Computed values

| Crystal | Space group | Method | Result |
|---|---|---|---|
| ZrCrAgS4 | P2/m | r²SCAN | mean-field transition temperature TMF 111 K; energy width of the spin-wave spectrum 34 meV |
| MnBiBa2S5 | Cmc2_1 | r2SCAN+rVV10 | mean-field transition temperature TMF 130 K; Weiss constant θ -40 K |
| MnCd3I8 | R-3m | r2SCAN+U+rVV10 | mean-field transition temperature TMF 3.1 K; Weiss constant θ -8.9 K |
| CrBaRbH6 | F-43m | r²SCAN | mean-field transition temperature TMF 5.0 K; Weiss constant θ -15 K; energy width of the spin-wave spectrum 1.7 meV; fastest spin-wave speed 1.1 km/s |
| V4MgO8F4 | P1 | r2SCAN+U | mean-field transition temperature TMF 12 K; Weiss constant θ 9.0 K; energy width of the spin-wave spectrum 11 meV; fastest spin-wave speed 1.1 km/s |
| Ba2CuP2O8 | C2/m | r2SCAN+U | mean-field transition temperature TMF 39 K; Weiss constant θ -40 K; energy width of the spin-wave spectrum 20 meV; fastest spin-wave speed 16 km/s |
| CuAs2O6 | P4_2/mnm | r2SCAN+U | mean-field transition temperature TMF 84 K; Weiss constant θ -82 K; energy width of the spin-wave spectrum 44 meV; fastest spin-wave speed 29 km/s |
| FeZr4Si | P4/mcc | r²SCAN | mean-field transition temperature TMF 734 K; Weiss constant θ 734 K |
| CoYSb | Pnma | r²SCAN | mean-field transition temperature TMF 600 K; Weiss constant θ 600 K; energy width of the spin-wave spectrum 479 meV |
| Ti2ScSr3O9 | P-3m1 | r²SCAN | mean-field transition temperature TMF 98 K; Weiss constant θ 98 K; energy width of the spin-wave spectrum 734 meV |
| Li3Cr2O5 | P-1 | r2SCAN+U | mean-field transition temperature TMF 157 K; Weiss constant θ 17 K; energy width of the spin-wave spectrum 67 meV; fastest spin-wave speed 4.4 km/s; minimum spin-wave velocity 0.41 km/s |
| Ti2PdAl | P4/mmm | r²SCAN | mean-field transition temperature TMF 328 K; energy width of the spin-wave spectrum 508 meV |
| V2TaAg2S6 | P-1 | r²SCAN | mean-field transition temperature TMF 377 K |
| PdMg3Sc4 | P4/mmm | r²SCAN | mean-field transition temperature TMF 85 K; Weiss constant θ 70 K; energy width of the spin-wave spectrum 241 meV |
| FeC2O4·2H2O | C2/c | r2SCAN+U+rVV10 | mean-field transition temperature TMF 15 K; Weiss constant θ -15 K |
| IrZnCl6 | C2 | r²SCAN | mean-field transition temperature TMF 213 K; Weiss constant θ 213 K; energy width of the spin-wave spectrum 174 meV |